Q: What does MACE-MPA-0 (machine-learned potential) give for MoRh [Cmmm]?
A: The unit cell volume is 59.33 Å³ and the number of atoms in the cell is 4.

Q: What does GFN1-xTB (tight binding) give for Ga2AsP [Cmmm]?
A: The unit cell volume is 390.4 Å³ and the number of formula units Z is 4.

Q: What does r2SCAN+D4 give for Ge4SeS3 [P-1, #2]?
A: The unit cell volume is 351.4 Å³ and the number of formula units Z is 2.

Q: What does BLYP give for Ti6C3SO [C2, #5]?
A: The unit cell volume is 277.7 Å³ and the number of atoms in the cell is 22.

Q: What does PET-OMat-S (machine-learned potential) give for AgAuCd2As2 [R3m]?
A: The unit cell volume (hexagonal axes, Z = 3) is 401.2 Å³.

Task: estimate the PET-MAD-S 1.6 (machine-learned potential) result for Ca3CuGa3Sn2 [P-62m, #189].
Answer: unit cell volume (Z = 1) 204.4 Å³

Q: What does PET-OMat-S (machine-learned potential) give for ZrVW [Imma]?
A: The unit cell volume is 212.1 Å³ and the number of formula units Z is 4.

Task: estimate the r2SCAN meta-GGA result for TaMoC [C2/m].
Answer: unit cell volume 157.7 Å³ and number of formula units Z 4

Q: What does DFT (PBEsol) give for CrVO4-type gallium orthophosphate?
A: The unit cell volume is 248.9 Å³ and the number of formula units Z is 4.

Q: What does DFT (PBEsol) give for KSr2RuNb2O9 [P2/m, #10]?
A: The unit cell volume (30 atoms) is 375.6 Å³.

Task: estimate the SevenNet-0 (machine-learned potential) result for Nb2AsP [Pc, #7].
Answer: unit cell volume (8 atoms) 137.2 Å³

Task: estimate the r2SCAN meta-GGA result for Co4MnSe8 [F-43m, #216].
Answer: unit cell volume (52 atoms) 1008 Å³